{"formula": "Na2PdH2", "sg": "I4/mmm", "xc": "r²SCAN", "density of states at the Fermi level [per eV per atom]": 0.068}
{"formula": "AuCrSe2", "sg": "R-3m", "xc": "r²SCAN", "elastic constant C11 [GPa]": 89.3, "elastic constant C12 [GPa]": 31.7, "elastic constant C13 [GPa]": 54.1, "elastic constant C33 [GPa]": 266, "elastic constant C44 [GPa]": 10.3, "elastic constant C14 [GPa]": 1.9}
{"formula": "Y2TaRu5B2", "sg": "P4/mbm", "xc": "r²SCAN", "ε2 at 0.5 eV excluding the intraband (Drude) term": 74, "ε2 at 0.75 eV excluding the intraband (Drude) term": 46, "ε2 at 1 eV excluding the intraband (Drude) term": 27, "ε2 at 1.25 eV excluding the intraband (Drude) term": 16, "ε2 at 1.5 eV excluding the intraband (Drude) term": 15, "ε2 at 2 eV excluding the intraband (Drude) term": 16}
{"formula": "BaZnAsF", "sg": "P4/nmm", "xc": "HSE06 with spin–orbit coupling", "Seebeck coefficient along a at zero doping and T = 600 K [μV K⁻¹]": -346, "Seebeck coefficient along a at zero doping and T = 900 K [μV K⁻¹]": -234, "thermopower S (undoped, c direction, 600 K) [μV K⁻¹]": -833, "thermopower S (undoped, c direction, 900 K) [μV K⁻¹]": -561}
{"formula": "Mg2ZnS3", "sg": "Cc", "xc": "r²SCAN", "Zn 3d orbital occupancy per atom": 10, "band center ε_3d − E_VBM of occupied Zn states [eV]": -5.46, "S 3p orbital occupancy per atom": 5.4, "band center ε_3p − E_VBM of occupied S states [eV]": -1.66}
{"formula": "TlSe-type InGaSe2", "xc": "r²SCAN", "atomic volume [A^3/atom]": 25.8}
{"formula": "BaTi4S8", "sg": "R-3m", "xc": "r²SCAN", "atomic volume [A^3/atom]": 24.1}
{"formula": "Mg3Rh4Ga", "sg": "P4/mmm", "xc": "r²SCAN", "EFG Vzz (Ga) [×10²¹ V/m²]": 0.05, "EFG asymmetry parameter η at the Ga site": 0.00, "Ga quadrupolar coupling constant CQ (absolute value) [MHz]": 0.190, "highest nuclear quadrupole resonance frequency of gallium [MHz]": 0.095}